DFT results

We ran r²SCAN on Ta$_4$ZnAlC$_2$ (P$\bar{6}$m2) and found that its optical reflectivity R at 450 nm is 42 %, its optical reflectivity R at 550 nm is 44 %, its optical reflectivity R at 633 nm is 52 % and its optical reflectivity R at 650 nm is 54 %.
We ran r²SCAN on a neutral Zn vacancy in ZnTa2(P2O7)3 (P21/c) (Zn-rich) and found that its unrelaxed defect formation energy is 9.70 eV and its net magnetic moment change Δμ is 2 μB.
When ZrFe$_3$Ge$_2$ (P6$_3$/mmc) is calculated with r²SCAN, the mass per unit volume is 7.66 g/cm3, the E$_{compound}$ − E$_{competing}$ phases is 38 meV per atom, the cohesive energy of the solid is 4.88 eV atom⁻¹ and the DOS at E$_F$ is 0.58 per eV per atom.
We ran r²SCAN with HSE06 band edges on Ba vacancy in BaBe2Si2O7 (Pmn21) and found that its (2-/-) thermodynamic transition level above the valence band edge is 2.29 eV and its (2-/-) thermodynamic transition level below the conduction band edge is 5.34 eV.
When MnPtAl (P6$_3$/mmc) is calculated with GGA-PBEsol, the resistivity ρ$_a$ at T = 300 K is 12 μΩ·cm and the resistivity ρ$_c$ at T = 300 K is 15 μΩ·cm.
We ran rev-vdW-DF2 on Ta$_2$Nb$_4$Mo$_3$W$_3$ (Cm) (remark: doubtful: it includes the strain energy of another functional's geometry) and found that its E$_f$ is -0.08 eV atom⁻¹.
When conduction-band electrons in Sr$_2$Bi$_2$O$_5$ (P2$_1$/m) is calculated with HSE06+SOC, the peak relaxation-time-normalized power factor at 300 K is 21 ×10¹⁰ W/(m K² s), the peak relaxation-time-normalized power factor at 600 K is 45 ×10¹⁰ W/(m K² s) and the peak relaxation-time-normalized power factor at 900 K is 68 ×10¹⁰ W/(m K² s).
We ran r²SCAN on YGe (I4$_1$/amd) and found that its m(Y) is 0.06 μB.
When AlTa$_4$Te$_6$Se$_2$ (Imm2) is calculated with r²SCAN+rVV10, the total magnetic moment per atom is 0.08 Bohr magnetons per atom.
We ran r²SCAN on ZrNi4Ag (F-43m) and found that its average Bader charge of Zr is 1.71 e, its average Bader charge of Ni is -0.35 e and its average Bader charge of Ag is -0.29 e.
We ran r²SCAN on W$_3$B (Cmcm) and found that its resistivity × MFP, worst axis is 16.1 ×10⁻¹⁶ Ω m².
When Al(100)/InN(10$\bar{1}$0) is calculated with r²SCAN+rVV10 (remark: this method failed a lab check: work of separation), the interface separation energy is 2.18 J/m2.